Within hybrid DFT (HSE06), N on O's site in SnGe3O8 (Immm) (site 4j at 0.5 0 0.31) is found to have a zero phonon line (hole capture at charge -1) of 2.17 eV, a relaxation energy (hole capture at charge -1) of 1.26 eV, a mean phonon energy (hole capture at charge -1) of 65 meV, a lower bound on the Huang Rhys factor (hole capture at charge -1) of 19.5, a classical barrier to nonradiative capture (hole capture at charge -1) of 0.16 eV and an emission peak if radiative (hole capture at charge -1) of 0.91 eV. Interstitial In in Bi3In5S12 (C2/m) was studied in r²SCAN with HSE06 band edges (remark: further charges may be stable), where its zero phonon line (hole capture at charge +1) equals 1.12 eV, its relaxation energy (hole capture at charge +1) equals 0.47 eV, its mean phonon energy (hole capture at charge +1) equals 21 meV, its lower bound on the Huang Rhys factor (hole capture at charge +1) equals 23.0, its classical barrier to nonradiative capture (hole capture at charge +1) equals 0.22 eV and its emission peak if radiative (hole capture at charge +1) equals 0.65 eV. Experiment gives K2S (Fm-3m) a cohesive energy of 2.89 eV per atom (heats of formation). Experiment gives K2S (cubic, Fm-3m) a density of 1.74 g/cm³ (298 K). K2S (Amm2) was studied in r²SCAN+rVV10, where its density equals 2.05 g/cm³, its energy above competing phases equals 11 meV/atom and its cohesive energy equals 2.90 eV/atom. Within DFT (r2SCAN), RbCsAg3AuP2 (Cm) is found to have a volume of 32.3 Å³/atom. Within AM05, CdHgS2 (P-4m2) (at 8 GPa) is found to have a lowest optical phonon at the zone centre (negative if imaginary) of -29.49 cm⁻¹. Within hybrid DFT (HSE06), ordered MgTe0.75S0.25 (110) (Pmn2_1) (Te termination above Mg and Te, from the bulk band edges) is found to have a surface electron affinity of 3.18 eV. Ba2UF8 (I4/mmm) was studied in r²SCAN+U, where its other spins edge below the valence band top equals 3.25 eV and its other spins edge above the conduction band bottom equals 1.09 eV. Within DFT (r2SCAN), Nb12MoO33 (P1) is found to have an electron Frohlich coupling of 2.31, an electron polaron binding of 195 meV and a mean longitudinal polar phonon of 81 meV. LiInMo2O8 (C2/c) was studied in DFT (r2SCAN), where its computed band gap equals 3.28 eV. Within r²SCAN with spin–orbit coupling, electrons in Ag2VO2(AsO4) (P-1) is found to have a Seebeck coefficient at 600 K (doping 1e+18 per cm³) of -755 μV/K, a Seebeck coefficient at 600 K (doping 1e+19 per cm³) of -556 μV/K, a Seebeck coefficient at 600 K (doping 1e+20 per cm³) of -358 μV/K and a Seebeck coefficient at 600 K (doping 1e+21 per cm³) of -155 μV/K. Pd2GeSi (P21/m) was studied in DFT (r2SCAN), where its elastic constant (C46) equals 0.5 GPa. Within DFT (PBEsol), Pd7Se2 (P2_1/c) is found to have a root mean square Fermi speed of 0.26 ×10⁶ m/s, a coupling weighted logarithmic mean phonon energy of 9.9 meV, a coupling weighted root mean square phonon energy of 13 meV, a lambda times mean square phonon energy of 70 meV², a phonon energy below which half of lambda lies of 10 meV and a highest phonon energy of 29 meV. HfSe2 on HfSSe was studied in r²SCAN+rVV10 with HSE06 band edges (remark: this method failed a lab check: barrier for holes), where its hole barrier from the lower sheet into the upper equals -0.326 eV. Rb2SrMnI6 (R-3) was studied in r²SCAN+U+rVV10, where its energy above hull equals 43 meV/atom, its density equals 4.17 g/cm³ and its formation energy with spin-orbit coupling equals -1.477 eV/atom. Sr4Al6O12S (I-43m) was studied in DFT (r2SCAN), where its computed band gap equals 3.77 eV. SrNi2Ga5 (Immm) was studied in DFT (r2SCAN), where its quadrupole coupling size (Ni) equals 2.07 MHz and its highest NQR line (Ni) equals 1.04 MHz.